Simulation summary

- TlKTeSe<sub>4</sub> (Cm, monoclinic): r2SCAN+rVV10 field gradient Vzz (K) -0.85 ×10²¹ V/m², field gradient's asymmetry (K) 0.46, quadrupole coupling size (K) 1.24 MHz, highest NQR line (K) 0.640 MHz, field gradient Vzz (Tl) -6.96 ×10²¹ V/m², field gradient's asymmetry (Tl) 0.24
- SnPbAg<sub>2</sub>Br<sub>6</sub> (R-3, rhombohedral): DFT-HSE06 calculated least direct gap 2.87 eV, calculated band gap with spin-orbit coupling 2.20 eV, calculated least direct gap with spin-orbit coupling 2.20 eV
- PtAg4 (R-3m): DFT-r2SCAN mean interband ε2 from 800 to 2500 nm 28
- ZnBa<sub>3</sub>Si<sub>3</sub> (Imm2, orthorhombic): DFT-r2SCAN elastic constant (C11) 90.6 GPa, elastic constant (C12) 14.8 GPa, elastic constant (C13) 16.0 GPa, elastic constant (C22) 77.5 GPa, elastic constant (C23) 24.7 GPa, elastic constant (C33) 64.6 GPa
- PbTi<sub>2</sub>N (P6<sub>3</sub>/mmc, hexagonal): OFR2 density 8.80 g/cm³, states at Fermi level 0.58 per eV per atom
- ZrLa<sub>2</sub>O<sub>5</sub> (Pnma, orthorhombic): DFT-r2SCAN density 5.95 g/cm³, energy above competing phases 20 meV/atom, cohesive energy 7.21 eV/atom
- monoclinic potassium chlorate: DFT-r2SCAN electrons per atom (filled shells, K 3p) 6.0, band centre from the valence band top (filled shells, K 3p) -10.86 eV, electrons per atom (filled shells, Cl 3p) 2.4, band centre from the valence band top (filled shells, Cl 3p) -6.62 eV, electrons per atom (filled shells, O 2p) 4.8, band centre from the valence band top (filled shells, O 2p) -2.55 eV
- ε-InAu<sub>3</sub>, uniaxially strained by -3% along [001]: optB88-vdW (remark: doubtful) energy relative to the unstrained cell 3.495 meV/atom
- IrTmGe (Pnma, orthorhombic): DFT-r2SCAN electrons per atom (filled shells, Ge 4p) 2.9, band centre from the Fermi level (filled shells, Ge 4p) -3.77 eV
- Y2Bi2O7 (Cm): DFT-r2SCAN strongest Raman line 624 cm-1, strongest Raman line percent of area 22, strongest Raman line efficiency 1200 ×10⁻⁹ per cm per sr, total Raman efficiency 5400 ×10⁻⁹ per cm per sr, mean electronic permittivity 5.08
- IrMg<sub>2</sub>BiO<sub>8</sub> (Cmmm, orthorhombic), temperature: 300 K: DFT-r2SCAN lattice thermal conductivity within one 100 nm grain (a) 6.3 W/(m K), lattice thermal conductivity within one 100 nm grain (b) 5.0 W/(m K), lattice thermal conductivity within one 100 nm grain (c) 11 W/(m K)
- BiBa<sub>2</sub>S<sub>3</sub> (Immm, orthorhombic): r2SCAN+rVV10 colour CIELAB (L*) 60, colour CIELAB (a*) -6, colour CIELAB (b*) 9, colour CIELAB (C*) 11
- Nb<sub>2</sub>NiMg<sub>2</sub>O<sub>8</sub> (C2/c, monoclinic): r2SCAN+U electron density of states mass 7.6 m_e, effective density of conduction states at 300 K 5.3e+20 per cm³, distance to the next conduction band of its spin 0.00 eV, distance to the conduction bottom of the other spin 0.33 eV, hole mass 3.0 m_e, hole density of states mass 2.8 m_e
- Re<sub>3</sub>B–Ge(001) interface: DFT-r2SCAN interface energy 1.77 J/m²
- AuPtBa<sub>2</sub>As<sub>2</sub> (P-6m2, hexagonal): r2SCAN+rVV10 permittivity at 633 nm (ε1) 4.3, permittivity at 633 nm (ε2) 8.6
- Sr<sub>4</sub>NaSb<sub>3</sub>O<sub>12</sub> (P2<sub>1</sub>/c, monoclinic), temperature: 300 K: DFT-r2SCAN lattice thermal conductivity within one 100 nm grain (a) 1.9 W/(m K), lattice thermal conductivity within one 100 nm grain (b) 1.9 W/(m K), lattice thermal conductivity within one 100 nm grain (c) 1.9 W/(m K)
- Au<sub>2</sub>Pd<sub>5</sub>Ni (Pbam, orthorhombic): DFT-r2SCAN electrons per atom (filled shells, Ni 3d) 8.6, band centre from the Fermi level (filled shells, Ni 3d) -2.36 eV, electrons per atom (filled shells, Pd 4d) 9.4, band centre from the Fermi level (filled shells, Pd 4d) -2.33 eV, electrons per atom (filled shells, Au 5d) 9.7, band centre from the Fermi level (filled shells, Au 5d) -4.17 eV
- Na5Nd4Si4O16F (I-4), Cl on O's site, site 8g at 0.11 0.38 0.03: r2SCAN with HSE06 band edges (remark: 4f levels left out) transition level above valence band (+1/-1) 5.09 eV, transition level below conduction band (+1/-1) 1.24 eV
- IGZO (P2/m, monoclinic), Al<sub>Ga</sub>-Sn<sub>In</sub> complex, ordered alloy structure: DFT-HSE06 binding energy (positive if they attract) (Al_Ga(0) + Sn_In(+1) → Al_Ga–Sn_In(+1)) 0.01 eV
- ordered Mg<sub>0.8</sub>Zn<sub>0.2</sub>O (C2/m, monoclinic), excess electron self-trapped as a small polaron: DFT-r2SCAN (remark: no self-trapped carrier was found) trapping energy 0.00 eV
- Ba4ZnCd3O4S4 (Cm): SevenNet-0+D3(BJ) (machine-learned potential) transverse speed of sound in a polycrystal 1.936 km/s, elastic Debye temperature 226.1 K
- Ag<sub>2</sub>SrGeS<sub>4</sub> (I222, orthorhombic): DFT-r2SCAN hole mass (harmonic mean over directions) 0.437 m_e, shear modulus (Hill average) 18.32 GPa, Young's modulus (Hill average) 48.73 GPa, Poisson's ratio (Hill average) 0.330, longitudinal speed of sound in a polycrystal 3.953 km/s
- ordered Mg<sub>0.75</sub>Cd<sub>0.25</sub>S (P-43m, cubic): DFT-r2SCAN (remark: signs depend on the cell's orientation) Pockels coefficient (r41) -0.82 pm/V
- LiLaIn2Br6 (P21/c): r2SCAN+rVV10 formation energy -1.51 eV/atom